DFT results

Q: What does r2SCAN give for Ti2NbNi2Zn2 (space group No. 166)?
A: The permittivity at 633 nm (ε1) is 2.8 and the permittivity at 633 nm (ε2) is 20.

Q: What does r²SCAN+U give for Cu2Sc2Ge4O13 (space group P21/m)?
A: The electrons per atom (filled shells, Cu 3d) is 9.2, the band centre from the valence band top (filled shells, Cu 3d) is -2.93 eV, the electrons per atom (filled shells, Sc 3d) is 1.1, the band centre from the valence band top (filled shells, Sc 3d) is -3.01 eV, the electrons per atom (filled shells, Ge 4s) is 0.5 and the band centre from the valence band top (filled shells, Ge 4s) is -7.41 eV.

Task: estimate the anisotropic Eliashberg theory in r²SCAN result for La2CuGe3 (space group No. 187).
Answer: superconducting temperature by anisotropic Eliashberg theory in r2SCAN, with any correction for spin-orbit coupling 4.5 K

Q: What does HSE06 give for electrons in TmMoO4Cl (space group C2/m)?
A: The Seebeck coefficient at 600 K (doping 1e+18 per cm³) is -627 μV/K, the Seebeck coefficient at 600 K (doping 1e+19 per cm³) is -429 μV/K, the Seebeck coefficient at 600 K (doping 1e+20 per cm³) is -237 μV/K and the Seebeck coefficient at 600 K (doping 1e+21 per cm³) is -80 μV/K.

Q: What does r²SCAN+rVV10 give for Fm-3m CaO (100) on top of Fd-3m Si (100)?
A: The work of separation is 1.01 J/m², the shortest distance across is 1.73 Å and the interface dipole is -3.35 eV.

Q: What does r²SCAN+rVV10 give for Fm-3m LaH2 (111) on top of Fm-3m MgO (100) (remark: this method failed a lab check: work of separation)?
A: The work of separation is 0.556 J/m².

Q: What does the Bethe-Salpeter equation (on r²SCAN's bands) give for Li8(NO3)6(O2) (space group No. 14)?
A: The binding energy of the lowest singlet exciton by the Bethe-Salpeter equation is 0.922 eV, the separation of the lowest singlet from the first that isn't dark is 175 meV and the height of the lowest singlet exciton above the lowest triplet is 25.0 meV.

Task: estimate the SCAN result for InGeTe2 (space group No. 166).
Answer: density of states within about 0.2 eV of the Fermi level 0.399 states/eV per atom and mean Fermi velocity 7.757 10⁵ m/s